Computed values

[r2SCAN+rVV10] C10H12Nd2O14 (space group P-1) (remark: without LO-TO splitting): highest-frequency Γ mode without LO–TO splitting = 3463 cm-1
[HSE06] TaPd (space group P4/nmm), +1.6% uniaxial deformation along [100] (remark: without LO-TO splitting): highest-frequency Γ mode without LO–TO splitting = 202 cm-1
[PBEsol] NbWV4 (space group F-43m) (remark: without LO-TO splitting): highest-frequency Γ mode without LO–TO splitting = 417 cm-1
[r2SCAN] Ca3CuIrO6 (space group C2/c) (remark: without LO-TO splitting): highest-frequency Γ mode without LO–TO splitting = 662 cm-1